Simulation summary

Q: What does r²SCAN+rVV10 give for SrO(100) (Fm-3m) covered by YB12(110) (Fm-3m), coincidence cell 2?
A: The smallest cross-interface atomic separation is 1.50 angstrom and the dipole potential step across the interface is 2.35 eV.